First-principles data

According to r2SCAN+rVV10, Rb2LiEuBr6 (Fm-3m, #225) has an asymmetry parameter of the electric field gradient at Br of 0.26, an absolute value of eQV_zz/h at the bromine nucleus of 67.6 MHz and a highest ν_NQR(Br) of 34.2 MHz.
At the r2SCAN meta-GGA level, LaSc2Ag2 (P4/mbm, #127) shows an asymmetry parameter of the electric field gradient at Sc of 0.98, an absolute value of eQV_zz/h at the scandium nucleus of 13.9 MHz, a highest ν_NQR(Sc) of 2.68 MHz, a Vzz at the Ag nucleus of -8.65 ×10²¹ V/m² and an asymmetry parameter of the electric field gradient at Ag of 0.03.
According to r2SCAN meta-GGA, Mn2Ir5SiB2 (P4/mbm, #127) has an asymmetry parameter of the electric field gradient at B of 0.80.
According to r2SCAN meta-GGA, LiPaCS (R-3m) has an asymmetry parameter of the electric field gradient at S of 0.00, an absolute value of eQV_zz/h at the sulfur nucleus of 1.42 MHz and a highest ν_NQR(S) of 0.712 MHz.
At the r2SCAN meta-GGA level, AuHfN (R-3m, #166) shows an asymmetry parameter of the electric field gradient at Hf of 0.00, a Vzz at the N nucleus of 0.33 ×10²¹ V/m² and an asymmetry parameter of the electric field gradient at N of 0.00.
According to r2SCAN+rVV10, AgAuO2 (C2/m, #12) has an asymmetry parameter of the electric field gradient at Ag of 0.95.
According to r2SCAN meta-GGA, Fe5RhIr6 (Cmmm) has an asymmetry parameter of the electric field gradient at Rh of 0.99.
According to r2SCAN+rVV10, GaMo3Te3 (P63/m, #176) has an asymmetry parameter of the electric field gradient at Ga of 0.00, a Vzz at the Mo nucleus of -6.93 ×10²¹ V/m² and an asymmetry parameter of the electric field gradient at Mo of 0.51.